Task: estimate the optB86b-vdW result for Bi2HfH [R3m].
Answer: energy per unit area required to peel a layer from the bulk 24.9 meV/Å²

Q: What does r²SCAN+rVV10 give for potassium amide [P21/m]?
A: The energy per unit area required to peel a layer from the bulk is 20.6 meV/Å², the exfoliation energy per atom is 43 meV per atom, the ionisation energy I of the free-standing layer is 4.09 eV, the electron affinity EEA of the free-standing monolayer is 1.27 eV and the monolayer thickness t (top to bottom atomic plane) is 4.57 angstrom.

Q: What does r²SCAN+rVV10 give for Ge2SeS3 [P42/nmc]?
A: The energy per unit area required to peel a layer from the bulk is 15.2 meV/Å².

Task: estimate the r²SCAN+U+rVV10 result for vanadium tetrafluoride [P21/c].
Answer: energy per unit area required to peel a layer from the bulk 16.1 meV/Å²

Q: What does r²SCAN+rVV10 give for PtAsTe4 [C2/m]?
A: The energy per unit area required to peel a layer from the bulk is 26.2 meV/Å², the exfoliation energy per atom is 124 meV per atom, the interlayer binding energy without relaxation of the isolated layer is 34.3 meV/Å², the interlayer binding energy for an energetically more favourable stacking is 27.1 meV/Å² and the density of states D(EF) of the free-standing layer is 0.52 per eV per atom.

Task: estimate the r²SCAN+rVV10 result for thulium oxyiodide [P4/nmm] (remark: 4f levels left out).
Answer: energy per unit area required to peel a layer from the bulk 17.0 meV/Å², exfoliation energy per atom 42 meV per atom, ionisation energy I of the free-standing layer 6.45 eV and electron affinity EEA of the free-standing monolayer 2.63 eV

Q: What does r²SCAN+rVV10 give for Ca4SiN [Cmcm]?
A: The energy per unit area required to peel a layer from the bulk is 55.5 meV/Å², the exfoliation energy per atom is 149 meV per atom, the interlayer binding energy for an energetically more favourable stacking is 59.9 meV/Å², the density of states D(EF) of the free-standing layer is 0.08 per eV per atom and the energy overlap between the valence and conduction bands of a single layer is 0.04 eV.

Task: estimate the r²SCAN+rVV10 result for Pt2SnSe6 [C2/m].
Answer: energy per unit area required to peel a layer from the bulk 20.6 meV/Å², exfoliation energy per atom 83 meV per atom and ionisation energy I of the free-standing layer 5.74 eV